| compound | symmetry | case | functional | result |
|---|---|---|---|---|
| tetragonal SrZn<sub>3</sub>Al | I4mm | - | r2SCAN meta-GGA | plasma frequency ω<sub>p</sub> 5.99 eV; r.m.s. Fermi speed 8.07 ×10⁵ m/s; resistivity–mean free path product (ρλ) 11.5 ×10⁻¹⁶ Ω m²; lowest free-carrier plasma energy 5.95 eV; max. plasma freq. 6.07 eV; product of bulk resistivity and mean free path (ρ<sub>0λ</sub>) along the optimal axis 11.0 ×10⁻¹⁶ Ω m² |
| tetragonal Y<sub>2</sub>ZnGa<sub>2</sub> | P4/mbm | - | r2SCAN meta-GGA | atomic volume 21.5 A^3/atom |
| monoclinic CsP<sub>2</sub>IO<sub>8</sub> | C2/m | - | r2SCAN shifted to the HSE06 gap | refractive index in the long-wavelength limit 1.88; high-frequency relative permittivity 3.53; real refractive index (589 nm) 1.95; birefringence in the long-wavelength limit 0.091; Δn at 589 nm 0.114; Abbe coefficient 16 |
| tetragonal LiUO<sub>2</sub>(PO<sub>4</sub>)·4H<sub>2</sub>O | P4/n | - | r2SCAN+rVV10 | E above hull 0.0 meV per atom; cohesion energy 4.64 eV atom⁻¹; ρ 3.47 g cm⁻³; formation energy per atom including spin-orbit coupling -1.863 eV atom⁻¹ |
| rhombohedral Sr<sub>3</sub>Rh<sub>2</sub>O<sub>6</sub> | R-3c | - | r2SCAN shifted to the HSE06 gap | refractive index in the long-wavelength limit 2.27; high-frequency relative permittivity 5.16; real refractive index (589 nm) 2.41; birefringence in the long-wavelength limit 0.367; Δn at 589 nm 0.495; optical absorption edge at 1 μm⁻¹ (direct transitions only) 2.71 eV |
| Y5AgCdBi | Fmmm | - | r2SCAN meta-GGA | atomic volume 28.1 A^3/atom |
| MgVF6 | C2 | - | HSE06 hybrid DFT | largest sphere-integrated V moment magnitude 0.78 Bohr magnetons |
| monoclinic Ni<sub>6</sub>Cu<sub>5</sub>Sb | P2/m | - | r2SCAN meta-GGA | color coordinate L* 81; colour parameter a* 1; colour coordinate b* 5; chroma C* 5 |
| Tl3Ce3NpS8 | R-3m | - | r2SCAN+rVV10 | E above hull 43 meV per atom; cohesion energy 5.00 eV atom⁻¹; ρ 5.73 g cm⁻³; formation energy per atom including spin-orbit coupling -1.660 eV atom⁻¹ |
| Sr6YGa(BO3)6 | R-3 | - | r2SCAN meta-GGA | hole effective mass m<sub>h</sub>* in the (001) plane 19 mₑ; hole effective mass along [001] 30 mₑ |
| Ca3Mg2Cu2As4 | P-3m1 | electrons | HSE06 with spin–orbit coupling | maximum S²σ/τ at 600 K for abs(S) ≥ 100 μV/K 34 ×10¹⁰ W/(m K² s) |
| monoclinic SrCa<sub>6</sub>Zn<sub>2</sub> | C2/m | - | r2SCAN meta-GGA | C11 38.8 GPa; C12 13.5 GPa; C13 10.4 GPa; C22 38.2 GPa; C23 11.5 GPa; C33 39.4 GPa |